formula; symmetry; system; theory; remark; result; expt.
Mg2EuAs2; P-3m1; -; CHGNet 0.3.0 (machine-learned potential); without LO-TO splitting; top zone-centre optical mode 224 cm-1; -
MnBi2Br8; C2/m; -; r2SCAN+U+rVV10; -; local magnetic moment on Mn 4.55 Bohr magnetons; -
CdCuAgGeSe4; I-4; -; HSE06 + SOC; -; "intrinsic S at T = 600 K (DOS scattering model) -635 μV/K; intrinsic S at T = 900 K (DOS scattering model) -413 μV/K"; -
In2ZnCu2S5; Cm; -; Boltzmann equation in r2SCAN; -; "relative coherence contribution to the lattice thermal conductivity at 300 K (BTE, r2SCAN) 2.00 %; κL,max/κL,min at 300 K (r2SCAN, BTE) 1.17; r2SCAN BTE phonon thermal conductivity κph in the direction of poorest heat conduction at 300 K 7.56 W/(m K); mean relative phonon linewidth at 300 K (BTE, r2SCAN) 2.10 %; mean κ_lat at T = 300 K obtained by solving the phonon Boltzmann equation with r2SCAN force constants 8.08 W/(m K)"; -
Ga2Te3; Imm2; -; r2SCAN; -; Debye temperature derived from elastic moduli 184.6 K; Ga2Te3 (zinc-blende, F-43m): Debye temperature = 245 K (polycrystal, from elastic constants, sound velocities)
PtFe2; Pnma; -; r2SCAN; -; "μ0M 1.84 T; degree of spin polarisation at the Fermi energy -50 %"; -
NbTi2GeSi5; C2; -; PET-MAD-S 1.6 (machine-learned potential); -; frequency of the lowest Γ-point optical mode (negative values denote imaginary frequencies) 148.0 cm-1; -
NiN2O6; Pa-3; -; r2SCAN+U; -; "elastic constant C11 68.4 GPa; elastic constant C12 48.2 GPa; elastic constant C44 28.1 GPa"; -
K2NiF6; Fm-3m; -; HSE06; -; cell volume per atom 15 A^3/atom; -
CuBa2F6; Cmce; -; r2SCAN; -; "lattice vibrational free energy at 50 K 39 meV/atom; lattice vibrational free energy at 100 K 35 meV/atom; lattice vibrational free energy at 200 K 18 meV/atom; lattice vibrational free energy at 298 K -9 meV/atom; lattice vibrational free energy at 600 K -133 meV/atom; lattice vibrational free energy at 1000 K -356 meV/atom"; -
AlGaCd2Ca; C2; -; r2SCAN+D3(BJ)-ATM; -; density of states within about 0.4 eV of the Fermi energy 0.317 states/eV per atom; -
Eu3Rh4Pb13; Pm-3n; -; r2SCAN; -; "modulus of rigidity (G) 24.8 GPa; tensile modulus 66.1 GPa; ν 0.33; ρ_calc 11.4 g/cm^3; inverse volume compressibility 64.9 GPa; elastic anisotropy (universal index) 0.23"; -
ZnMgCa3; Pm-3m; -; r2SCAN; -; "average Ca Bader charge 1.17 e; average Mg Bader charge -1.45 e; average Zn Bader charge -2.05 e"; -
(Al2O3)0.82(La2O3)0.18 glass; -; -; r2SCAN+rVV10; "a learned potential made the glass; this method failed its lab check; its conductivities tend to be low"; "κAF at 300 K 1.12 W/(m K); coefficient of thermal diffusivity at 300 K 0.477 mm²/s"; -
C24H40O2; P-1; -; r2SCAN+rVV10; -; "pressure coefficient of the band gap dE_g/dP 3.0 meV/GPa; calculated ∂Eg/∂(ln V) -0.04 eV; calculated V(∂Eg^dir/∂V) -0.04 eV; inverse volume compressibility 11.7 GPa"; -
Ga3Hf5; P6_3/mcm; +1.6% biaxial strain in the (0001) plane; PBEsol; -; "density of states within about 0.4 eV of the Fermi energy 0.839 states/eV per atom; E_strain 8.425 meV/atom; average in-plane normal stress (+ tensile, − compressive) 4.365 GPa"; -
Sn4InPt3Ba2; P-4m2; -; r2SCAN; -; "mean atoms-in-molecules (AIM) basin volume for Ba 26.1 Å3; mean atoms-in-molecules (AIM) basin volume for Pt 28.1 Å3; mean atoms-in-molecules (AIM) basin volume for In 23.5 Å3; mean atoms-in-molecules (AIM) basin volume for Sn 23.2 Å3"; -
Sm3AuO6; P-1; -; r2SCAN; without LO-TO splitting; top zone-centre optical mode 638 cm-1; -
CoPO4; Pna2_1; -; r2SCAN+U; -; "elastic constant C44 25.2 GPa; elastic constant C55 24.3 GPa; elastic constant C66 10.2 GPa"; -
Zn3Ga3Al2; P-1; -; r2SCAN; -; "elastic constant C45 -4.0 GPa; elastic constant C46 -5.5 GPa; elastic constant C56 -0.7 GPa"; -
La5Se4S; I4/mmm; (110)-oriented surface, 9.0 Å film; PBEsol; doubtful; density of states within about 0.2 eV of the Fermi energy 0.438 states/eV per atom; -
ThNa2Br6; Pnnm; -; HSE06, with r2SCAN's spin-orbit correction; -; calculated photodiode band gap 5.25 eV; -
InLiP2O7; P2_1; at 300 K; r2SCAN; -; "cubic anharmonicity of the forces at classical thermal amplitudes as a percentage of the harmonic term 13; 4ph percentage of the scattering rate of heat-carrying modes 28; percentage contribution of tunneling to thermal conductivity 11"; -
MgSr2BaSi2O8; P-3m1; -; HSE06; -; calculated Eg 6.7 eV; -